Ba2In2Bi2As [C2/m] by r2SCAN+rVV10 -> energy above hull 75 meV/atom, cohesive energy 3.30 eV/atom, states at Fermi level 0.27 per eV per atom, unenhanced Sommerfeld coefficient 4.48 mJ/(mol K²), density 7.09 g/cm³, formation energy with spin-orbit coupling -0.742 eV/atom
Fe2Pd6Ga [Fmmm] by r²SCAN -> energy above hull 25 meV/atom, cohesive energy 4.38 eV/atom, states at Fermi level 0.49 per eV per atom, unenhanced Sommerfeld coefficient 10.35 mJ/(mol K²), density 10.51 g/cm³
CaScAlSiO6 [P2_1/c] by r²SCAN -> isochoric heat capacity (50 K) 15 J/(mol K), isochoric heat capacity (100 K) 58 J/(mol K), isochoric heat capacity (200 K) 129 J/(mol K), isochoric heat capacity (298 K) 171 J/(mol K), isochoric heat capacity (600 K) 222 J/(mol K), isochoric heat capacity (1000 K) 238 J/(mol K)
ZnAl4O7 [C2/c] by r²SCAN -> isochoric heat capacity (50 K) 20 J/(mol K), isochoric heat capacity (100 K) 66 J/(mol K), isochoric heat capacity (200 K) 145 J/(mol K), isochoric heat capacity (298 K) 198 J/(mol K), isochoric heat capacity (600 K) 264 J/(mol K), isochoric heat capacity (1000 K) 286 J/(mol K)
Sr3Cu2Fe2O5S2 [I4/mmm] by r²SCAN -> isochoric heat capacity (50 K) 78 J/(mol K), isochoric heat capacity (100 K) 171 J/(mol K), isochoric heat capacity (200 K) 266 J/(mol K), isochoric heat capacity (298 K) 304 J/(mol K), isochoric heat capacity (600 K) 336 J/(mol K), isochoric heat capacity (1000 K) 344 J/(mol K)
La3CoAl3Ge2 [P-62m] by r²SCAN -> energy above hull 88 meV/atom, cohesive energy 4.56 eV/atom, states at Fermi level 0.30 per eV per atom, unenhanced Sommerfeld coefficient 6.39 mJ/(mol K²), density 5.84 g/cm³
Nb2PtSe7 [C2/m] by r2SCAN+rVV10 -> energy above hull 18 meV/atom, cohesive energy 4.60 eV/atom, states at Fermi level 0.11 per eV per atom, unenhanced Sommerfeld coefficient 2.7 mJ/(mol K²), density 6.98 g/cm³, formation energy with spin-orbit coupling -0.734 eV/atom
HfTiPd2Cu2Al2 [P-4m2] by r²SCAN -> energy above hull 11 meV/atom, cohesive energy 4.86 eV/atom, states at Fermi level 0.42 per eV per atom, unenhanced Sommerfeld coefficient 7.92 mJ/(mol K²), density 8.65 g/cm³, formation energy with spin-orbit coupling -0.581 eV/atom